formula & symmetry & case & functional & remark & result \\
\hline
cubic rubidium calcium neptunium oxide (Rb2CaNpO6) & Fm-3m & - & DFT (r2SCAN) & - & theoretical energy gap E$_g$ in the insulating spin channel 1.54 eV \\
AlNiCoTi & #93 & - & DFT (PBEsol) & - & near-Fermi-level density of states (DOS, window half-width ≈ 0.4 eV) 0.833 states/eV per atom \\
Ca$_5$SrO$_6$(111) surface & #12 & outermost layer Ca$_2$O$_2$, subsurface Ca$_2$O$_2$, from the bulk band edges & hybrid DFT (HSE06) & - & surface ionization energy 5.11 eV \\
Ga$_2$CuRu & #67 & - & DFT (r2SCAN) & - & imaginary part of the dielectric constant due to interband transitions at 3 eV 18; imaginary part of the dielectric constant due to interband transitions at 5 eV 12 \\
GaAs (gallium arsenide) & - & As vacancy & the study of a defect in DD-RSH-CAM (with r2SCAN's lattice and size correction) & - & defect acceptor level above the VBM (DD-RSH-CAM) 1.14 eV; DD-RSH-CAM depth of the deepest anion vacancy defect level, measured from the nearer of the VBM and CBM 0.61 eV; DD-RSH-CAM donor transition level below the conduction band minimum 0.61 eV \\
C12H9ClN2S & P-1 & - & r2SCAN+rVV10 & - & energy above the convex hull 275 meV per atom; energy of cohesion 5.09 eV per atom; ρ$_{calc}$ 1.55 g/cm^3 \\
InMg$_2$AgSe$_4$ & #121 & - & r2SCAN+rVV10 & - & conduction-band effective mass 0.18 m_0 \\
Rh$_7$Hf$_4$Si$_6$ & #229 & - & DFT (r2SCAN) & - & formation energy -1.05 eV per atom \\
CdMgSSe & #26 & - & DFT (PBEsol) & - & formation energy -0.95 eV per atom \\
Bi$_2$IrZr$_4$ & #140 & - & DFT (r2SCAN) & - & CIE L* 75; colour parameter a* 0.00; color parameter b* 7; C* 7 \\
KPtF$_6$ (potassium hexafluoroplatinate(V)) & #148 & - & hybrid DFT (HSE06) & - & near-Fermi-level density of states (DOS, window half-width ≈ 0.2 eV) 0.784 states/eV per atom \\
pre-perovskite PbTiO3 & I4/m & Pb on Ti's site, in the growth that favours it most & r2SCAN with HSE06 band edges & further charges may be stable & formation energy E$_f$ of the defect with charge 0 for a Fermi level at the top of the valence band 1.23 eV; formation energy E$_f$ of the defect with charge -1 for a Fermi level at the top of the valence band 3.60 eV; formation energy E$_f$ of the defect with charge -2 for a Fermi level at the top of the valence band 5.70 eV \\
Au$_3$LiNa$_2$C$_6$ & #155 & - & DFT (PBEsol) & - & atomic volume 19.5 Å^3/atom \\
CoGa$_5$B$_6$O$_{18}$ & #147 & - & DFT (r2SCAN) & - & atomic volume 8.4 Å^3/atom \\
AlZr$_2$N & #166 & - & SevenNet-0 (machine-learned potential) & - & lowest optical-branch frequency at the BZ center (negative for an imaginary mode) 123.1 cm-1 \\
amorphous Ge–Sb–Te–Se (8 at.% Ge, 27 at.% Sb, 8 at.% Te and 57 at.% Se) & - & - & r2SCAN+rVV10 & a learned potential made the glass; this method failed its lab check; its conductivities tend to be low & Allen–Feldman κ at 600 K 0.151 W/mK \\
IrInCa$_2$O$_6$ & #14 & - & DFT (r2SCAN) & - & magnitude of C$_Q$(In) 123 MHz; highest pure quadrupole resonance frequency of indium 19.7 MHz \\
Mn3Fe13 & Amm2 & - & Meep, on r2SCAN & - & WGP extinction ratio at 193 nm 10.0 dB; optical transmission through the wire-grid polarizer (WGP) at 193 nm 23 % \\
TaTi$_2$Cu$_3$O$_8$(110) surface & #10 & - & DFT (r2SCAN) & - & surface ionization energy 5.50 eV \\
InLaBa$_3$Se$_6$ & #167 & at 600 K & r2SCAN+rVV10 & - & lattice thermal conductivity along the a axis within a single 100 nm grain 0.58 W/mK; intragrain lattice thermal conductivity along b for a grain size of 100 nm 0.58 W/mK; lattice thermal conductivity along the c axis within a single 100 nm grain 0.83 W/mK \\
Sr3Ga2Sn3 & Cmcm & - & DFT (r2SCAN) & - & principal EFG component V$_{zz}$ at the Ga site 1.68 ×10²¹ V/m²; (V$_{xx}$ − V$_{yy}$)/V$_{zz}$ at the Ga site 0.81; magnitude of C$_Q$(Ga) 6.95 MHz; highest pure quadrupole resonance frequency of gallium 3.83 MHz \\
AlMgLi$_2$BTe$_5$ & #20 & - & B3LYP & - & static dielectric constant ε$_0$ 8.0 \\
AlAs(110) (F$\bar{4}$3m)/BiPO$_4$(10$\bar{1}$0) (P3$_1$21) interface & - & - & r2SCAN+rVV10 & - & smallest cross-interface atomic separation 1.81 Å \\
ScLuCl$_4$Br$_2$ & #5 & - & HSE06+BSE & doubtful & ground-state direct-exciton binding energy 1.488 eV; spectral position of the lowest-energy bright exciton 3.777 eV; BSE refractive index at 589 nm 2.045 \\